We ran r2SCAN+U, with HSE06's ε∞ on Na2MgMnF6 [Pna21, no. 33] and found that its static k value is 10.

When K2NpZr2S6 [C2/m] is calculated with r2SCAN+rVV10, the DOS(E_F) is 0.39 per eV per atom.

When Y2Ta4Zn3N3 [C2/c, no. 15] is calculated with r²SCAN, the EFG V_zz (Y) is 8.61 ×10²¹ V/m² and the asymmetry parameter η of the Y EFG tensor is 0.12.

We ran HSE on C on Si's site next to a vacancy of Si in 4H-SiC [P63mc] (remark: C_Si–v_Si can rearrange into a lower defect; another spin is within 0.1 eV) and found that its net magnetic moment of the defect with charge 0 is 0 μB, its net magnetic moment of the defect with charge -1 is 3 μB and its net magnetic moment of the defect with charge -2 is 2 μB.

We ran PET-OMat-S (machine-learned potential) on Zr2AuAg [Pmmm] (remark: doubtful: it relaxed to a cell whose proportions differ from the given one's by over 8%) and found that its mean atomic volume is 20 Å³/atom.

When ScMgSn [I4/mmm, no. 139] is calculated with r²SCAN, the bulk elastic modulus is 65 GPa.

When antiperovskite La3PbC is calculated with r²SCAN, the EPC constant λ is 0.73, the relative contribution of the three lowest phonon branches to λ is 23 %, the superconducting critical temperature T_c is 3.6 K, the T_c (anisotropic) is 4.6 K, the Tc (McMillan) is 4.2 K and the superconducting transition temperature from the Allen–Dynes formula is 4.3 K.

When molybdenum dinitride [P-6m2, no. 187] is calculated with r²SCAN, the largest component of the Pockels tensor is 0.59 pm/V, the maximum electro-optic figure of merit n³r is 37.4 pm/V and the largest n³r divided by the dielectric constant along the field is 2.36 pm/V.

We ran r²SCAN on KTi6Ru6Al2Bi2 [Amm2, no. 38] and found that its formation energy from the elements is -0.7 eV atom⁻¹.

We ran r²SCAN on vanadium monoarsenide [I41md, no. 109] and found that its mean Bader effective charge Q_B of V is 1.06 e and its mean Bader effective charge Q_B of As is -1.06 e.

When ordered YCu2Ga0.5Al1.5 [P-4m2, no. 115] is calculated with HSE, the DOS within ~0.4 eV of E_F is 0.391 states/eV per atom.

When Fe2GeO4 [Fd-3m] is calculated with Boltzmann equation in r2SCAN+U, the wave-like tunneling fraction of the lattice thermal conductivity at 300 K from the Boltzmann transport equation with r2SCAN+U is 4.44 % and the average phonon linewidth-to-frequency ratio at 300 K from the Boltzmann transport equation with r2SCAN+U is 1.71 %.

When C15 LaNi2 [Fd-3m] is calculated with GGA-PBEsol (remark: without LO-TO splitting), the maximum zone-center phonon frequency (no LO-TO splitting) is 233 cm⁻¹.

When hole carriers in In6WO12 [R-3, no. 148] is calculated with r2SCAN with spin–orbit coupling (remark: The holes are so heavy that they may hop rather than move in bands, which the calculation assumes), the S (900 K, doping 1e+18 cm⁻³) is 905 uV/K, the S (900 K, doping 1e+19 cm⁻³) is 707 uV/K, the S (900 K, doping 1e+20 cm⁻³) is 509 uV/K and the S (900 K, doping 1e+21 cm⁻³) is 313 uV/K.

When BiCrSbO6 [P42nm] is calculated with r2SCAN+U, the root-mean-square displacement of Bi along one axis at 0 K is 0.029 angstrom, the root-mean-square displacement of Cr along one axis at 0 K is 0.036 angstrom, the root-mean-square displacement of Sb along one axis at 0 K is 0.029 angstrom and the root-mean-square displacement of O along one axis at 0 K is 0.057 angstrom.

We ran r2SCAN with HSE06 band edges on gadolinium replacing magnesium (Gd_Mg) in L-Mg2NF (remark: further charges may be stable) and found that its unpaired electron count excluding 4f shells at charge +1 is 0.00 and its unpaired electron count excluding 4f shells at charge 0 is 1.